DFT results

| formula | space group | theory | result |
|---|---|---|---|
| SrAg2F8 | I422 | r2SCAN meta-GGA | cell volume V (22 atoms) 350.9 Å³ |
| BaSr₃CuO₅ | Cmcm, #63 | r2SCAN meta-GGA | unit cell volume (40 atoms) 678.8 Å³; volume per atom 16.97 Å³ |
| germania | C2/c, #15 | r2SCAN+rVV10 | unit-cell volume 620.7 Å³; number of formula units Z 16 |
| TcAlGe | C2/c, #15 | r2SCAN meta-GGA | unit cell volume (Z = 4) 170.2 Å³; volume per atom 14.18 Å³ |
| GaAl4BAs6 | Cm | GAM | volume of the conventional unit cell 533.9 Å³; number of formula units Z 2 |
| zinc-blende niobium nitride | - | SevenNet-l3i5 (machine-learned potential) | unit cell volume (Z = 4) 109.9 Å³ |
| Tl₆SI₄ | P4/mnc, #128 | DFT (PBE) | unit cell volume (22 atoms) 909.9 Å³; volume per atom 41.36 Å³ |
| AlSiTe | R-3m, #166 | r2SCAN+rVV10 | unit cell volume (hexagonal axes, 18 atoms) 488.5 Å³; volume per atom 27.14 Å³ |
| Ba₄IrS₆ | R-3c, #167 | MACE-MPA-0 (machine-learned potential) | volume of the conventional unit cell (hexagonal axes, 66 atoms) 1851 Å³ |
| IrCoNiSi₆ | I4mm, #107 | DFT (PBE) | unit-cell volume (Z = 2) 250.4 Å³ |
| LaNiO2 | P4/mmm | r2SCAN+U | conventional cell volume (Z = 1) 53.00 Å³ |
| barium zincate | P3₁21, #152 | rigid-ion Morse (force field) | volume of the conventional unit cell (12 atoms) 204.9 Å³ |
| GaAlNSb | Pmm2 | DFT (PBE) | unit cell volume (Z = 1) 75.82 Å³ |
| Hf₃Po₂ | I4/mmm, #139 | r2SCAN+rVV10 | unit cell volume 263.8 Å³; number of formula units Z 2 |
| Nb₈In | I4/mmm, #139 | r2SCAN meta-GGA | unit-cell volume 332.1 Å³; number of formula units Z 2; volume per atom 18.45 Å³ |
| Zr₂TiN₃ | Immm, #71 | r2SCAN meta-GGA | cell volume 135.4 Å³; number of atoms in the cell 12 |